First-principles data

| formula | symmetry | theory | result |
|---|---|---|---|
| Ba2NiIrZn6 | R-3m | r²SCAN | stiffness matrix element C11 102 GPa; stiffness matrix element C12 32.3 GPa; stiffness matrix element C13 52.6 GPa; stiffness matrix element C33 87.8 GPa; stiffness matrix element C44 45.1 GPa; stiffness matrix element C14 -28.0 GPa |
| MnSe2O5 | C2/c | r2SCAN+U | stiffness matrix element C46 4.7 GPa |
| Y2FeIr3 | R-3m | r²SCAN | stiffness matrix element C11 301 GPa; stiffness matrix element C12 110 GPa; stiffness matrix element C13 119 GPa; stiffness matrix element C33 306 GPa; stiffness matrix element C44 51.9 GPa; stiffness matrix element C14 8.5 GPa |
| Y6Sb2Te3Se | C2/m | r2SCAN+rVV10 | stiffness matrix element C46 -11.9 GPa |
| Ba2MgAs2 | Cmc2_1 | r2SCAN+rVV10 | stiffness matrix element C11 79.4 GPa; stiffness matrix element C12 22.2 GPa; stiffness matrix element C13 25.3 GPa; stiffness matrix element C22 60.0 GPa; stiffness matrix element C23 29.1 GPa; stiffness matrix element C33 57.4 GPa |
| Nb6AlSn | Amm2 | r²SCAN | stiffness matrix element C11 295 GPa; stiffness matrix element C12 142 GPa; stiffness matrix element C13 84.5 GPa; stiffness matrix element C22 234 GPa; stiffness matrix element C23 117 GPa; stiffness matrix element C33 282 GPa |
| Sr2RuIrO6 | R-3 | r²SCAN | stiffness matrix element C15 -0.1 GPa |
| La2Al3 | Cmce | r²SCAN | stiffness matrix element C44 35.2 GPa; stiffness matrix element C55 39.8 GPa; stiffness matrix element C66 29.4 GPa |
| Hf3ZrN | Pm-3m | r²SCAN | stiffness matrix element C11 228 GPa; stiffness matrix element C12 109 GPa; stiffness matrix element C44 99.7 GPa |
| Hf2SnB | P63/mmc | r²SCAN | stiffness matrix element C11 242 GPa; stiffness matrix element C12 60.8 GPa; stiffness matrix element C13 64.7 GPa; stiffness matrix element C33 238 GPa; stiffness matrix element C44 85.2 GPa |
| Rb2AuH3 | C2/c | r²SCAN | stiffness matrix element C11 22.5 GPa; stiffness matrix element C12 8.6 GPa; stiffness matrix element C13 11.0 GPa; stiffness matrix element C22 14.0 GPa; stiffness matrix element C23 8.6 GPa; stiffness matrix element C33 21.9 GPa |
| Ti2CoGa | P4/mmm | r²SCAN | stiffness matrix element C11 206 GPa; stiffness matrix element C12 97.4 GPa; stiffness matrix element C13 125 GPa; stiffness matrix element C33 190 GPa; stiffness matrix element C44 101 GPa; stiffness matrix element C66 102 GPa |
| Cu2HgSnSe3S | Cm | r²SCAN | stiffness matrix element C46 -0.2 GPa |
| Bi3VO7 | P-1 | r²SCAN | stiffness matrix element C44 34.0 GPa; stiffness matrix element C55 23.8 GPa; stiffness matrix element C66 31.0 GPa; stiffness matrix element C14 10.3 GPa; stiffness matrix element C15 -10.3 GPa; stiffness matrix element C16 -5.4 GPa |
| Sr2AuRhO6 | C2/m | r²SCAN | stiffness matrix element C44 77.0 GPa; stiffness matrix element C55 22.3 GPa; stiffness matrix element C66 7.2 GPa; stiffness matrix element C15 -3.4 GPa; stiffness matrix element C25 4.0 GPa; stiffness matrix element C35 26.3 GPa |
| Ti2Nb3Mo4 | P-3m1 | r²SCAN | stiffness matrix element C11 246 GPa; stiffness matrix element C12 166 GPa; stiffness matrix element C13 155 GPa; stiffness matrix element C33 293 GPa; stiffness matrix element C44 60.4 GPa; stiffness matrix element C14 -28.0 GPa |
| V2Te3 | C2/m | r2SCAN+rVV10 | stiffness matrix element C46 2.3 GPa |
| Y3Au3Sb4 | I-43d | r²SCAN | stiffness matrix element C11 142 GPa; stiffness matrix element C12 58.8 GPa; stiffness matrix element C44 43.4 GPa |
| CuZn2AsO6 | C2/c | r²SCAN | stiffness matrix element C11 243 GPa; stiffness matrix element C12 113 GPa; stiffness matrix element C13 99.5 GPa; stiffness matrix element C22 329 GPa; stiffness matrix element C23 119 GPa; stiffness matrix element C33 281 GPa |
| perovskite NdCrO3 | - | r2SCAN+U | stiffness matrix element C44 98.1 GPa; stiffness matrix element C55 117 GPa; stiffness matrix element C66 110 GPa |
| Zr2FeNiSb2 | R3m | r²SCAN | stiffness matrix element C11 244 GPa; stiffness matrix element C12 83.3 GPa; stiffness matrix element C13 91.6 GPa; stiffness matrix element C33 235 GPa; stiffness matrix element C44 90.0 GPa; stiffness matrix element C14 15.1 GPa |
| Y4ZrAs5 | I4/m | r²SCAN | stiffness matrix element C16 21.1 GPa |
| Eu3Al2P4 | C2/c | r²SCAN | stiffness matrix element C46 2.0 GPa |
| HoAuPb | F-43m | r²SCAN | stiffness matrix element C11 128 GPa; stiffness matrix element C12 60.9 GPa; stiffness matrix element C44 45.6 GPa |